formula, space group, system, method, remark, result
BaZnOTe, P63mc, holes, r2SCAN with spin–orbit coupling, -, largest ratio of power factor to scattering time at 300 K 3.6 ×10¹⁰ W/(m K² s); largest ratio of power factor to scattering time at 600 K 9.5 ×10¹⁰ W/(m K² s); largest ratio of power factor to scattering time at 900 K 17 ×10¹⁰ W/(m K² s)
BiGeTe3, P-31m, positive charge carriers (holes), r2SCAN with spin–orbit coupling, "The undoped crystal's own electrons and holes change the coefficient by 10 μV/K or more up to 10¹⁸ per cm³ at 300 K, up to 10¹⁹ at 600 K and up to 10²⁰ at 900 K, and the second set's often at heavier doping and lower temperature too. Those values, of which some even have their sign reversed, hang on the gap, and on giving electrons and holes the same relaxation time. r2SCAN usually makes a gap too narrow. HSE06 gives these bands a gap of 0.08 eV", "(PF/τ)_max (300 K, abs(S) ≥ 100 μV/K) 7.5 ×10¹⁰ W/(m K² s); (PF/τ)_max (600 K, abs(S) ≥ 100 μV/K) 23 ×10¹⁰ W/(m K² s)"
Bi2Te3, P-3m1, conduction electrons, r2SCAN with spin–orbit coupling, "The undoped crystal's own electrons and holes change the coefficient by 10 μV/K or more up to 10¹⁸ per cm³ at 300 K, up to 10¹⁹ at 600 K and up to 10²⁰ at 900 K, and the second set's often at heavier doping and lower temperature too. Those values hang on the gap, and on giving electrons and holes the same relaxation time. r2SCAN usually makes a gap too narrow. HSE06 gives these bands a gap of 0.11 eV", largest ratio of power factor to scattering time at 300 K 4.2 ×10¹⁰ W/(m K² s); largest ratio of power factor to scattering time at 600 K 6.6 ×10¹⁰ W/(m K² s); largest ratio of power factor to scattering time at 900 K 10 ×10¹⁰ W/(m K² s)
Ba5Cd2Sb4O2, C2/m, conduction electrons, r2SCAN with spin–orbit coupling, "The undoped crystal's own electrons and holes change the coefficient by 10 μV/K or more up to 10¹⁸ per cm³ at 300 K, up to 10¹⁹ at 600 K and up to 10²⁰ at 900 K, and the second set's often at heavier doping and lower temperature too. Those values hang on the gap, and on giving electrons and holes the same relaxation time. r2SCAN usually makes a gap too narrow. HSE06 gives these bands a gap of 0.37 eV", largest ratio of power factor to scattering time at 300 K 8.4 ×10¹⁰ W/(m K² s); largest ratio of power factor to scattering time at 600 K 16 ×10¹⁰ W/(m K² s); largest ratio of power factor to scattering time at 900 K 20 ×10¹⁰ W/(m K² s)
ZnIn3AsTe4, P1, conduction electrons, r2SCAN with spin–orbit coupling, -, "(PF/τ)_max (300 K, abs(S) ≥ 100 μV/K) 1.2 ×10¹⁰ W/(m K² s); (PF/τ)_max (600 K, abs(S) ≥ 100 μV/K) 22 ×10¹⁰ W/(m K² s)"
Cd4TeSeS2, I-42m, conduction electrons, r2SCAN with spin–orbit coupling, -, largest ratio of power factor to scattering time at 300 K 1.3 ×10¹⁰ W/(m K² s); largest ratio of power factor to scattering time at 600 K 3.7 ×10¹⁰ W/(m K² s); largest ratio of power factor to scattering time at 900 K 6.7 ×10¹⁰ W/(m K² s)
BaSi2P2, P4_2mc, conduction electrons, HSE06 with spin–orbit coupling, -, largest ratio of power factor to scattering time at 300 K 20 ×10¹⁰ W/(m K² s); largest ratio of power factor to scattering time at 600 K 43 ×10¹⁰ W/(m K² s); largest ratio of power factor to scattering time at 900 K 60 ×10¹⁰ W/(m K² s)
Bi(HSeO3)(SeO3), Cmc2_1, conduction electrons, HSE06 with spin–orbit coupling, -, largest ratio of power factor to scattering time at 300 K 4.9 ×10¹⁰ W/(m K² s); largest ratio of power factor to scattering time at 600 K 11 ×10¹⁰ W/(m K² s); largest ratio of power factor to scattering time at 900 K 16 ×10¹⁰ W/(m K² s)
barytocalcite BaCa(CO3)2, -, conduction electrons, r2SCAN with spin–orbit coupling, -, largest ratio of power factor to scattering time at 300 K 9.5 ×10¹⁰ W/(m K² s); largest ratio of power factor to scattering time at 600 K 20 ×10¹⁰ W/(m K² s); largest ratio of power factor to scattering time at 900 K 26 ×10¹⁰ W/(m K² s)
Ba3Si4, P42/mnm, holes, HSE06 with spin–orbit coupling, -, largest ratio of power factor to scattering time at 300 K 10 ×10¹⁰ W/(m K² s); largest ratio of power factor to scattering time at 600 K 17 ×10¹⁰ W/(m K² s); largest ratio of power factor to scattering time at 900 K 17 ×10¹⁰ W/(m K² s)
PbTe, P6_3/mmc, positive charge carriers (holes), r2SCAN with spin–orbit coupling, "The undoped crystal's own electrons and holes change the coefficient by 10 μV/K or more up to 10²⁰ per cm³ at 300 K, up to 10²¹ at 600 K and up to 10²¹ at 900 K, and the second set's often at heavier doping and lower temperature too. Those values hang on the overlap, and on giving electrons and holes the same relaxation time. r2SCAN can close a real gap. HSE06 gives these bands no gap", largest ratio of power factor to scattering time at 600 K 83 ×10¹⁰ W/(m K² s); largest ratio of power factor to scattering time at 900 K 130 ×10¹⁰ W/(m K² s)
BaZrO3, Imma, conduction electrons, r2SCAN with spin–orbit coupling, -, "(PF/τ)_max (300 K, abs(S) ≥ 100 μV/K) 13 ×10¹⁰ W/(m K² s)"
ThGa2, I41/amd, electrons, r2SCAN with spin–orbit coupling, "The undoped crystal's own electrons and holes change the coefficient by 10 μV/K or more up to 10²⁰ per cm³ at 300 K, up to 10²¹ at 600 K and up to 10²¹ at 900 K, and the second set's often at heavier doping and lower temperature too. Those values, of which some even have their sign reversed, hang on the overlap, and on giving electrons and holes the same relaxation time. r2SCAN can close a real gap. HSE06 gives these bands no gap", "(PF/τ)_max (300 K, abs(S) ≥ 100 μV/K) 60 ×10¹⁰ W/(m K² s)"
Ba3TiS5, I4/mcm, conduction electrons, HSE06 with spin–orbit coupling, -, largest ratio of power factor to scattering time at 300 K 9.5 ×10¹⁰ W/(m K² s); largest ratio of power factor to scattering time at 600 K 17 ×10¹⁰ W/(m K² s); largest ratio of power factor to scattering time at 900 K 19 ×10¹⁰ W/(m K² s)
Ag2SO4, I-42m, conduction electrons, HSE06 with spin–orbit coupling, -, largest ratio of power factor to scattering time at 300 K 3.0 ×10¹⁰ W/(m K² s); largest ratio of power factor to scattering time at 600 K 8.3 ×10¹⁰ W/(m K² s); largest ratio of power factor to scattering time at 900 K 15 ×10¹⁰ W/(m K² s)
ZnTa2N4, Fd-3m, holes, r2SCAN with spin–orbit coupling, "The undoped crystal's own electrons and holes change the coefficient by 10 μV/K or more up to 10¹⁸ per cm³ at 600 K and up to 10¹⁹ at 900 K, and the second set's often at heavier doping and lower temperature too. Those values, of which some even have their sign reversed, hang on the gap, and on giving electrons and holes the same relaxation time. r2SCAN usually makes a gap too narrow. HSE06 gives these bands a gap of 1.10 eV", largest ratio of power factor to scattering time at 300 K 15 ×10¹⁰ W/(m K² s); largest ratio of power factor to scattering time at 600 K 49 ×10¹⁰ W/(m K² s); largest ratio of power factor to scattering time at 900 K 82 ×10¹⁰ W/(m K² s)
LaPdP, P63/mmc, holes, r2SCAN with spin–orbit coupling, "The undoped crystal's own electrons and holes change the coefficient by 10 μV/K or more up to 10²⁰ per cm³ at 300 K, up to 10²¹ at 600 K and up to 10²¹ at 900 K, and the second set's often at heavier doping and lower temperature too. Those values, of which some even have their sign reversed, hang on the overlap, and on giving electrons and holes the same relaxation time. r2SCAN can close a real gap. HSE06 gives these bands no gap", largest ratio of power factor to scattering time at 300 K 0.67 ×10¹⁰ W/(m K² s); largest ratio of power factor to scattering time at 600 K 2.0 ×10¹⁰ W/(m K² s); largest ratio of power factor to scattering time at 900 K 3.3 ×10¹⁰ W/(m K² s)
Ba3W2O9, R-3c, positive charge carriers (holes), HSE06 with spin–orbit coupling, -, largest ratio of power factor to scattering time at 300 K 6.4 ×10¹⁰ W/(m K² s); largest ratio of power factor to scattering time at 600 K 7.6 ×10¹⁰ W/(m K² s); largest ratio of power factor to scattering time at 900 K 7.2 ×10¹⁰ W/(m K² s)
CuInSnS4, Imma, holes, HSE06 with spin–orbit coupling, -, largest ratio of power factor to scattering time at 300 K 42 ×10¹⁰ W/(m K² s); largest ratio of power factor to scattering time at 600 K 61 ×10¹⁰ W/(m K² s); largest ratio of power factor to scattering time at 900 K 69 ×10¹⁰ W/(m K² s)
InRhO3, Pnma, positive charge carriers (holes), r2SCAN with spin–orbit coupling, "The undoped crystal's own electrons and holes change the coefficient by 10 μV/K or more up to 10¹⁹ per cm³ at 900 K, and the second set's often at heavier doping and lower temperature too. Those values, of which some even have their sign reversed, hang on the gap, and on giving electrons and holes the same relaxation time. r2SCAN usually makes a gap too narrow. HSE06 gives these bands a gap of 2.17 eV", largest ratio of power factor to scattering time at 300 K 22 ×10¹⁰ W/(m K² s); largest ratio of power factor to scattering time at 600 K 38 ×10¹⁰ W/(m K² s); largest ratio of power factor to scattering time at 900 K 44 ×10¹⁰ W/(m K² s)
Ba4P2O, Cmce, electrons, r2SCAN with spin–orbit coupling, -, "(PF/τ)_max (900 K, abs(S) ≥ 100 μV/K) 16 ×10¹⁰ W/(m K² s)"
Ba2InO3Cl, P4/nmm, conduction electrons, r2SCAN with spin–orbit coupling, -, "(PF/τ)_max (600 K, abs(S) ≥ 100 μV/K) 8.8 ×10¹⁰ W/(m K² s)"
Ba2TbNbO6, I4/m, electrons, HSE06, -, largest ratio of power factor to scattering time at 300 K 31 ×10¹⁰ W/(m K² s); largest ratio of power factor to scattering time at 600 K 69 ×10¹⁰ W/(m K² s); largest ratio of power factor to scattering time at 900 K 100 ×10¹⁰ W/(m K² s)
Ba4Nb2O9, P63/m, electrons, r2SCAN with spin–orbit coupling, -, largest ratio of power factor to scattering time at 300 K 13 ×10¹⁰ W/(m K² s); largest ratio of power factor to scattering time at 600 K 20 ×10¹⁰ W/(m K² s); largest ratio of power factor to scattering time at 900 K 23 ×10¹⁰ W/(m K² s)
BaMg3TiN4, Cm, positive charge carriers (holes), r2SCAN with spin–orbit coupling, -, largest ratio of power factor to scattering time at 300 K 14 ×10¹⁰ W/(m K² s); largest ratio of power factor to scattering time at 600 K 31 ×10¹⁰ W/(m K² s); largest ratio of power factor to scattering time at 900 K 36 ×10¹⁰ W/(m K² s)
Bi2OSe2, Cmc21, electrons, r2SCAN with spin–orbit coupling, "The undoped crystal's own electrons and holes change the coefficient by 10 μV/K or more up to 10¹⁸ per cm³ at 900 K, and the second set's often at heavier doping and lower temperature too. Those values hang on the gap, and on giving electrons and holes the same relaxation time. r2SCAN usually makes a gap too narrow. HSE06 gives these bands a gap of 0.79 eV", "(PF/τ)_max (300 K, abs(S) ≥ 100 μV/K) 1.9 ×10¹⁰ W/(m K² s); (PF/τ)_max (600 K, abs(S) ≥ 100 μV/K) 5.5 ×10¹⁰ W/(m K² s)"
PtGeO4, C2/m, positive charge carriers (holes), r2SCAN with spin–orbit coupling, -, largest ratio of power factor to scattering time at 300 K 23 ×10¹⁰ W/(m K² s); largest ratio of power factor to scattering time at 600 K 43 ×10¹⁰ W/(m K² s); largest ratio of power factor to scattering time at 900 K 49 ×10¹⁰ W/(m K² s)
SrLa2O4, Fd-3m, positive charge carriers (holes), r2SCAN with spin–orbit coupling, "The holes are so heavy that they may hop rather than move in bands, which the calculation assumes", largest ratio of power factor to scattering time at 300 K 18 ×10¹⁰ W/(m K² s); largest ratio of power factor to scattering time at 600 K 18 ×10¹⁰ W/(m K² s); largest ratio of power factor to scattering time at 900 K 18 ×10¹⁰ W/(m K² s)
LiInSi2O6 clinopyroxene, -, positive charge carriers (holes), r2SCAN with spin–orbit coupling, "The holes are so heavy that they may hop rather than move in bands, which the calculation assumes", largest ratio of power factor to scattering time at 300 K 11 ×10¹⁰ W/(m K² s); largest ratio of power factor to scattering time at 600 K 16 ×10¹⁰ W/(m K² s); largest ratio of power factor to scattering time at 900 K 18 ×10¹⁰ W/(m K² s)
Rb2HgSnTe4, I-42m, holes, r2SCAN with spin–orbit coupling, "The undoped crystal's own electrons and holes change the coefficient by 10 μV/K or more up to 10¹⁸ per cm³ at 600 K and up to 10¹⁹ at 900 K, and the second set's often at heavier doping and lower temperature too. Those values, of which some even have their sign reversed, hang on the gap, and on giving electrons and holes the same relaxation time. r2SCAN usually makes a gap too narrow. HSE06 gives these bands a gap of 1.00 eV", "(PF/τ)_max (300 K, abs(S) ≥ 100 μV/K) 7.2 ×10¹⁰ W/(m K² s)"
Ba3Hf2O5S2, I4/mmm, positive charge carriers (holes), r2SCAN with spin–orbit coupling, -, largest ratio of power factor to scattering time at 300 K 38 ×10¹⁰ W/(m K² s); largest ratio of power factor to scattering time at 600 K 71 ×10¹⁰ W/(m K² s); largest ratio of power factor to scattering time at 900 K 88 ×10¹⁰ W/(m K² s)
BaLaAuSeS2, Cmcm, positive charge carriers (holes), HSE06 with spin–orbit coupling, -, "(PF/τ)_max (300 K, abs(S) ≥ 100 μV/K) 9.0 ×10¹⁰ W/(m K² s)"